Computed values

[DFT (r2SCAN)] PaTcSiH2 (Cmcm): n(Pa 6d) per atom summed over filled states = 3.1, Pa 6d-band center vs. E_F (occupied states) = -4.47 eV, n(Pa 5f) per atom summed over filled states = 1.8, Pa 5f-band center vs. E_F (occupied states) = -1.63 eV, n(Tc 4d) per atom summed over filled states = 6.2, Tc 4d-band center vs. E_F (occupied states) = -2.61 eV
[r²SCAN+rVV10] RbK(OH)Br (P21/m): n(Rb 4p) per atom summed over filled states = 6.0, centroid of the occupied Rb 4p PDOS (E_VBM = 0) = -9.34 eV, n(K 3p) per atom summed over filled states = 6.0, centroid of the occupied K 3p PDOS (E_VBM = 0) = -11.62 eV, n(O 2p) per atom summed over filled states = 5.3, centroid of the occupied O 2p PDOS (E_VBM = 0) = -0.97 eV
[DFT (r2SCAN)] intermetallic Ta7Mo (C2/m): n(Ta 5d) per atom summed over filled states = 4.0, Ta 5d-band center vs. E_F (occupied states) = -1.81 eV, n(Mo 4d) per atom summed over filled states = 5.4, Mo 4d-band center vs. E_F (occupied states) = -1.95 eV
[DFT (r2SCAN)] intermetallic HfGa12 (Im-3): n(Hf 5d) per atom summed over filled states = 3.4, Hf 5d-band center vs. E_F (occupied states) = -2.51 eV, n(Ga 4s) per atom summed over filled states = 1.1, Ga 4s-band center vs. E_F (occupied states) = -5.62 eV, n(Ga 4p) per atom summed over filled states = 1.9, Ga 4p-band center vs. E_F (occupied states) = -3.97 eV
[r²SCAN+rVV10] C12H18Cl4N2OZn (P-1): n(N 2p) per atom summed over filled states = 3.9, centroid of the occupied N 2p PDOS (E_VBM = 0) = -7.70 eV, n(H 1s) per atom summed over filled states = 0.6, centroid of the occupied H 1s PDOS (E_VBM = 0) = -5.86 eV, n(Zn 3d) per atom summed over filled states = 10, centroid of the occupied Zn 3d PDOS (E_VBM = 0) = -4.99 eV
[r²SCAN+rVV10] tetragonal barium tetrafluorostannate: n(Ba 5p) per atom summed over filled states = 5.9, centroid of the occupied Ba 5p PDOS (E_VBM = 0) = -10.38 eV, n(Sn 5s) per atom summed over filled states = 1.6, centroid of the occupied Sn 5s PDOS (E_VBM = 0) = -3.15 eV, n(Sn 5p) per atom summed over filled states = 1.0, centroid of the occupied Sn 5p PDOS (E_VBM = 0) = -3.24 eV
[r²SCAN+U] La2Cu(SeO3)4 (P21/c): n(La 5d) per atom summed over filled states = 1.1, centroid of the occupied La 5d PDOS (E_VBM = 0) = -3.17 eV, n(La 4f) per atom summed over filled states = 0.2, centroid of the occupied La 4f PDOS (E_VBM = 0) = -2.12 eV, n(Cu 3d) per atom summed over filled states = 9.2, centroid of the occupied Cu 3d PDOS (E_VBM = 0) = -3.31 eV
[r²SCAN+U+rVV10] SrCoCl4 (strontium cobalt chloride) (I41/a): n(Co 3d) per atom summed over filled states = 7.2, centroid of the occupied Co 3d PDOS (E_VBM = 0) = -2.76 eV, n(Cl 3p) per atom summed over filled states = 5.7, centroid of the occupied Cl 3p PDOS (E_VBM = 0) = -1.64 eV
[r²SCAN+rVV10] Ba3SrBi6Se13 (barium strontium bismuth selenide) (P21/m): n(Ba 5p) per atom summed over filled states = 6.0, centroid of the occupied Ba 5p PDOS (E_VBM = 0) = -12.62 eV, n(Bi 6s) per atom summed over filled states = 2.0, centroid of the occupied Bi 6s PDOS (E_VBM = 0) = -10.35 eV, n(Bi 6p) per atom summed over filled states = 2.3, n(Se 4p) per atom summed over filled states = 4.8
[r²SCAN+U] CaCu3Mn3RuO12 (R-3): n(O 2p) per atom summed over filled states = 5.0, O 2p-band center vs. E_F (occupied states) = -4.32 eV
[r²SCAN+rVV10] C13H11F6N4P (P21/m): n(C 2p) per atom summed over filled states = 2.7, centroid of the occupied C 2p PDOS (E_VBM = 0) = -4.66 eV, n(H 1s) per atom summed over filled states = 0.7, centroid of the occupied H 1s PDOS (E_VBM = 0) = -5.89 eV, n(P 3p) per atom summed over filled states = 0.8, centroid of the occupied P 3p PDOS (E_VBM = 0) = -7.69 eV
[DFT (r2SCAN)] intermetallic Mg3Pd2AuGa3 (P-62m): n(Ga 4p) per atom summed over filled states = 2.6, Ga 4p-band center vs. E_F (occupied states) = -3.29 eV